Q: What does r2SCAN give for EuCrO4 [I41/amd]?
A: The site moments (Eu) is 6.34 μB, the site moments (Cr) is 0.44 μB and the site moments (O) is -0.03 μB.

Q: What does r2SCAN give for MoFeNiIr [I-4m2]?
A: The site moments (Mo) is -0.28 μB, the site moments (Fe) is 2.86 μB, the site moments (Ni) is 0.19 μB and the site moments (Ir) is 0.11 μB.

Task: estimate the r2SCAN result for ordered Zr0.25Ti0.75Co [P4/mmm].
Answer: site moments (Zr) -0.17 μB and site moments (Co) 1.43 μB

Q: What does r2SCAN give for Na3NpF7 [Cm]?
A: The site moments (Np) is 2.57 μB.

Q: What does r2SCAN give for Ba2GaIrO6 [Fm-3m]?
A: The site moments (Ir) is 0.79 μB and the site moments (O) is 0.14 μB.

Task: estimate the r2SCAN+U result for Pu3Cl3F5 [P-62m].
Answer: site moments (Pu) 4.71 μB

Q: What does r2SCAN give for KIr(HF2)F4 [P1]?
A: The site moments (Ir) is 0.49 μB.

Q: What does r2SCAN give for WFeNi14 [P4/mmm]?
A: The site moments (W) is -0.03 μB and the site moments (Fe) is 3.29 μB.

Q: What does r2SCAN give for ordered Ba0.5Sr2.5Zn2 [P4/mmm]?
A: The site moments (Ba) is 0.09 μB.

Q: What does r2SCAN give for Ni2PdPt5 [P1]?
A: The site moments (Pd) is 0.24 μB.

Q: What does r2SCAN give for Sr2NiO4 [Fd-3m]?
A: The site moments (Ni) is 2.03 μB and the site moments (O) is 0.39 μB.

Task: estimate the r2SCAN result for LaSc4Si4 [P212121].
Answer: site moments (La) 0.07 μB

Task: estimate the r2SCAN result for Sc2CoCu [P4/mmm].
Answer: site moments (Sc) -0.17 μB and site moments (Co) 1.40 μB

Q: What does r2SCAN+U give for Ag2PbPuBr8 [P-1]?
A: The site moments (Pu) is 4.12 μB.

Task: estimate the r2SCAN result for K2NbSi6O15 [P-1].
Answer: site moments (Nb) 0.48 μB

Q: What does r2SCAN give for Sc4CoGa [C2/c]?
A: The site moments (Co) is -0.52 μB.